Simulation summary

[PET-OMAD-S (machine-learned potential)] CsGaSeTe (space group No. 69): lowest Γ-point phonon frequency excluding acoustic modes (imaginary reported as negative) = 33.79 cm⁻¹
[PBEsol] NbCo2Al (space group No. 123): lowest Γ-point phonon frequency excluding acoustic modes (imaginary reported as negative) = 166.9 cm⁻¹